VNbO$_4$ (Cmmm); HSEsol (remark: other calculations of this phase find no net moment); magnetic moment 2.00 μB per formula unit
LiAgF$_3$ (P2$_1$/c); r2SCAN meta-GGA; total magnetic moment per formula unit 0.00 μB
CaBeCdP2 (P21/m); DFT (PBE); net moment 0.00 μB/formula unit
Cs$_4$PbSn$_3$ (Cc); r2SCAN meta-GGA; magnetic moment per formula unit 0.00 μB
NiFe (Pm-3m); DFT (PBE); total magnetic moment per formula unit 3.51 μB
MgTiN2 (R-3m); DFT (PBEsol); net moment per formula unit 0.00 μB
Ni2PdF6 (P-31m); r2SCAN+U; magnetic moment 2.00 μB per formula unit
ZnGaAsBr (P6$_3$/mmc); r2SCAN+rVV10; total magnetic moment 0.00 μB per formula unit